Calculated properties

crystal & symmetry & case & method & result \\
\hline
icosahedral boron arsenide (B$_{6}$As) & - & - & DFT (r2SCAN) & ΔE$_{f}$ -0.2 eV per atom \\
rocksalt TaC & Fm$\bar{3}$m & -1.5% biaxial strain in (110), no Poisson relaxation & LDA (VWN) & D(E) averaged from about 0.2 eV below to about 0.2 eV above E$_{F}$ 0.307 states/eV per atom; average band velocity magnitude at E$_{F}$ 9.554 10⁵ m/s \\
LaNi$_{2}$Zn$_{10}$ & Fmmm & - & DFT (r2SCAN) & real permittivity ε′ at 633 nm -6.2; imaginary dielectric function ε$_{2}$(633 nm) 24 \\
MgAu5Te & P4/mmm & - & DFT (r2SCAN) & real permittivity ε′ at 633 nm -9.1; imaginary dielectric function ε$_{2}$(633 nm) 14 \\
Ba$_{2}$Sn & Pnma & boron dopant on a tin site (B$_\text{Sn}$) & r2SCAN with HSE06 band edges & transition level ε(2+/1+) measured from the VBM 0.02 eV; transition level ε(2+/1+) measured down from the CBM 0.35 eV \\
NbRuRhGa & I$\bar{4}$m2 & - & DFT (r2SCAN) & Nb 4d electron count per atom (filled states) 4.0; occupied Nb 4d band center relative to the Fermi level -3.44 eV; Ru 4d electron count per atom (filled states) 7.4; occupied Ru 4d band center relative to the Fermi level -2.67 eV; Rh 4d electron count per atom (filled states) 8.2; occupied Rh 4d band center relative to the Fermi level -3.30 eV \\
Ba$_{2}$Au$_{5}$Zn$_{5}$ & Amm2 & - & DFT (r2SCAN) & Fermi-level density of states g(E$_{F}$) in the presence of SOC 0.40 per eV per atom \\
HfNb$_{2}$Ga$_{2}$ & P4/mbm & - & DFT (r2SCAN) & L* 73; CIELAB a* (+ red, − green) 1; b* (CIELAB color) 0.00; chroma C* 1 \\